compound  space group  functional  remark  result
CH3EuO7S  P41  r2SCAN+rVV10  -  electrons per atom (filled shells, Eu 5d) 1.1; band centre from the valence band top (filled shells, Eu 5d) -4.05 eV; electrons per atom (filled shells, Eu 4f) 6.2; band centre from the valence band top (filled shells, Eu 4f) -0.94 eV; electrons per atom (filled shells, H 1s) 0.5; band centre from the valence band top (filled shells, H 1s) -6.18 eV
KBiP2Se6  P21  r2SCAN and r2SCAN+rVV10  signs depend on the cell's orientation  electrons' part of the Pockels coefficient (r22) -4.30 pm/V; electrons' part of the Pockels coefficient (r12) -0.57 pm/V; electrons' part of the Pockels coefficient (r61) -0.51 pm/V; electrons' part of the Pockels coefficient (r52) 0.44 pm/V; electrons' part of the Pockels coefficient (r41) 0.41 pm/V; electrons' part of the Pockels coefficient (r43) 0.31 pm/V